Computed values

CuOsF6 in P-31c was studied in r²SCAN+U, where its magnetisation μ<sub>0M</sub> equals 0.34 T.
Within DFT (r2SCAN), Zr2VNi9 in P4/mmm is found to have a magnetisation μ<sub>0M</sub> of 0.10 T and a spin polarisation at the Fermi level of 89 %.
Cs<sub>2</sub>AgU<sub>3</sub>S<sub>8</sub> in Cm, No. 8 was studied in r²SCAN+rVV10, where its magnetisation μ<sub>0M</sub> equals 0.13 T and its spin polarisation at the Fermi level equals 100 %.
CoIr3 in P4/mmm was studied in DFT (r2SCAN), where its magnetisation μ<sub>0M</sub> equals 0.44 T and its spin polarisation at the Fermi level equals -26 %.
Mn<sub>2</sub>CrTiTe<sub>6</sub> in R3, No. 146 was studied in r²SCAN+rVV10, where its magnetisation μ<sub>0M</sub> equals 0.54 T and its spin polarisation at the Fermi level equals 93 %.
Within r²SCAN+rVV10, MnCr<sub>2</sub>Se<sub>6</sub> in C2/m, No. 12 is found to have a magnetisation μ<sub>0M</sub> of 0.48 T and a spin polarisation at the Fermi level of 50 %.
Within r²SCAN+U, TaMoO<sub>5</sub> in C2/c, No. 15 is found to have a magnetisation μ<sub>0M</sub> of 0.14 T.
Within r²SCAN+rVV10, C<sub>8</sub>H<sub>12</sub>Cl<sub>2</sub>CuN<sub>6</sub> in P2<sub>1</sub>/c, No. 14 is found to have a magnetisation μ<sub>0M</sub> of 0.038 T.
Within r²SCAN+U, Mn<sub>8</sub>PoO<sub>16</sub> in P-1, No. 2 is found to have a magnetisation μ<sub>0M</sub> of 1.09 T and a spin polarisation at the Fermi level of 100 %.
Within DFT (r2SCAN), Ni21Sn2B6 in Fm-3m is found to have a magnetisation μ<sub>0M</sub> of 0.059 T and a spin polarisation at the Fermi level of -15 %.
Li<sub>3</sub>CeSc<sub>2</sub>Se<sub>6</sub> in C2/m, No. 12 was studied in DFT (r2SCAN), where its magnetisation μ<sub>0M</sub> equals 0.044 T.
Within r²SCAN+U, Pb<sub>8</sub>MnFe<sub>2</sub>F<sub>24</sub> in P2<sub>1</sub>/c, No. 14 is found to have a magnetisation μ<sub>0M</sub> of 0.11 T.
Within DFT (r2SCAN), NbMo<sub>2</sub>Cr in F-43m, No. 216 is found to have a magnetisation μ<sub>0M</sub> of 0.12 T and a spin polarisation at the Fermi level of -26 %.
SrCa<sub>7</sub>Mn<sub>6</sub>Ti<sub>2</sub>O<sub>20</sub> in P1, No. 1 was studied in r²SCAN+U, where its magnetisation μ<sub>0M</sub> equals 0.40 T and its spin polarisation at the Fermi level equals 100 %.
Ba<sub>4</sub>CuRe<sub>2</sub>O<sub>12</sub> in C2/m, No. 12 was studied in DFT (r2SCAN), where its magnetisation μ<sub>0M</sub> equals 0.044 T.
Within r²SCAN+rVV10, FrAmSe<sub>2</sub> in R-3m, No. 166 is found to have a magnetisation μ<sub>0M</sub> of 0.51 T and a spin polarisation at the Fermi level of 100 %.
Ba<sub>6</sub>ZnCo<sub>5</sub>Si<sub>6</sub>O<sub>24</sub> in P1, No. 1 was studied in r²SCAN+U, where its magnetisation μ<sub>0M</sub> equals 0.056 T.
Ce<sub>3</sub>AlCrS<sub>7</sub> in P6<sub>3</sub>, No. 173 was studied in DFT (r2SCAN), where its magnetisation μ<sub>0M</sub> equals 0.30 T and its spin polarisation at the Fermi level equals 100 %.
Within DFT (r2SCAN), Lu<sub>6</sub>NpO<sub>12</sub> in R-3, No. 148 is found to have a magnetisation μ<sub>0M</sub> of 0.046 T.
Within DFT (r2SCAN), Na<sub>4</sub>InPu<sub>3</sub>S<sub>8</sub> in R-3m, No. 166 is found to have a magnetisation μ<sub>0M</sub> of 0.47 T and a spin polarisation at the Fermi level of 93 %.
Within DFT (r2SCAN), spinel MgTi<sub>2</sub>S<sub>4</sub> is found to have a magnetisation μ<sub>0M</sub> of 0.17 T and a spin polarisation at the Fermi level of 100 %.
ZnVO3 in P-1 was studied in DFT (r2SCAN), where its magnetisation μ<sub>0M</sub> equals 0.22 T.
Mn<sub>11</sub>Pd<sub>21</sub> in P4/mmm, No. 123 was studied in DFT (r2SCAN), where its magnetisation μ<sub>0M</sub> equals 0.52 T and its spin polarisation at the Fermi level equals -16 %.
Cs<sub>2</sub>PuCl<sub>4</sub> in I4/mmm, No. 139 was studied in r²SCAN+U, where its magnetisation μ<sub>0M</sub> equals 0.26 T.